delafossite CuInO2 [R-3m], at 600 K
functional: r²SCAN
lattice thermal conductivity along the a axis: 11 W/m-K
lattice thermal conductivity along the b axis: 11 W/m-K
c-axis lattice thermal conductivity: 16 W/m-K

SiPN3 [Cc, no. 9], temp. 600 K
functional: r²SCAN
lattice thermal conductivity along the a axis: 38 W/m-K
lattice thermal conductivity along the b axis: 35 W/m-K
c-axis lattice thermal conductivity: 41 W/m-K

TaB [Cmcm], at 600 K
functional: r²SCAN
remark: metallic, and in good metals electrons carry most of the heat; by r2SCAN, their part is 81 W/(m K) at 300 K; the lattice part leaves out scattering by electrons, so may be too high
phononic part of the thermal conductivity: 52 W/m-K
κL (isotopically pure): 53 W/m-K
κL at 100 nm grain size: 27 W/m-K
lattice component of thermal diffusivity: 15 mm²/s
isochoric volumetric heat capacity: 3.39 MJ/(m³ K)
anharmonic phonon line width in % of frequency (heat-capacity-weighted average): 0.63

Cs2IrOCl5 [Cmcm, no. 63], temp. 300 K
functional: r2SCAN+rVV10
phononic part of the thermal conductivity: 0.43 W/m-K
κL (isotopically pure): 0.44 W/m-K
κL at 100 nm grain size: 0.38 W/m-K
lattice component of thermal diffusivity: 0.31 mm²/s
isochoric volumetric heat capacity: 1.39 MJ/(m³ K)
anharmonic phonon line width in % of frequency (heat-capacity-weighted average): 4.9

Fe2Se3 [C2/m, no. 12], temp. 300 K
functional: r²SCAN
lattice thermal conductivity along the a axis: 0.78 W/m-K
lattice thermal conductivity along the b axis: 1.2 W/m-K
c-axis lattice thermal conductivity: 0.83 W/m-K

ilmenite-type TlSbO3 [R-3], at 600 K
functional: r2SCAN+rVV10
phononic part of the thermal conductivity: 1.8 W/m-K
κL (isotopically pure): 1.8 W/m-K
κL at 100 nm grain size: 1.6 W/m-K
lattice component of thermal diffusivity: 0.79 mm²/s
isochoric volumetric heat capacity: 2.24 MJ/(m³ K)
anharmonic phonon line width in % of frequency (heat-capacity-weighted average): 3.3

Sr3Bi2 [R-3, no. 148], temp. 300 K
functional: r2SCAN+rVV10
remark: metallic, and in good metals electrons carry most of the heat; the lattice part leaves out scattering by electrons, so may be too high
lattice thermal conductivity along the a axis: 0.96 W/m-K
lattice thermal conductivity along the b axis: 0.96 W/m-K
c-axis lattice thermal conductivity: 0.95 W/m-K

Cu2Mg7O9 [P-1], at 300 K
functional: r²SCAN
phononic part of the thermal conductivity: 12 W/m-K
κL (isotopically pure): 12 W/m-K
κL at 100 nm grain size: 7.7 W/m-K
lattice component of thermal diffusivity: 3.5 mm²/s
isochoric volumetric heat capacity: 3.37 MJ/(m³ K)
anharmonic phonon line width in % of frequency (heat-capacity-weighted average): 1.3

W(PO4)F [C2/c], at 600 K
functional: r2SCAN+U
phononic part of the thermal conductivity: 1.8 W/m-K
κL (isotopically pure): 1.8 W/m-K
κL at 100 nm grain size: 1.7 W/m-K
lattice component of thermal diffusivity: 0.68 mm²/s
isochoric volumetric heat capacity: 2.69 MJ/(m³ K)
anharmonic phonon line width in % of frequency (heat-capacity-weighted average): 5.5

Sc2VMoO6 [R3, no. 146], temp. 300 K
functional: r2SCAN+U
lattice thermal conductivity along the a axis: 14 W/m-K
lattice thermal conductivity along the b axis: 14 W/m-K
c-axis lattice thermal conductivity: 14 W/m-K

La2Cu2O5 [P4_2/m, no. 84], temp. 600 K
functional: r²SCAN
phononic part of the thermal conductivity: 3.4 W/m-K
κL (isotopically pure): 3.4 W/m-K
κL at 100 nm grain size: 2.7 W/m-K
lattice component of thermal diffusivity: 1.2 mm²/s
isochoric volumetric heat capacity: 2.91 MJ/(m³ K)
anharmonic phonon line width in % of frequency (heat-capacity-weighted average): 4.2

Ca5VN5 [Pbcm, no. 57], temp. 600 K
functional: r²SCAN
phononic part of the thermal conductivity: 2.5 W/m-K
κL (isotopically pure): 2.5 W/m-K
κL at 100 nm grain size: 2.2 W/m-K
lattice component of thermal diffusivity: 0.98 mm²/s
isochoric volumetric heat capacity: 2.54 MJ/(m³ K)
anharmonic phonon line width in % of frequency (heat-capacity-weighted average): 4.5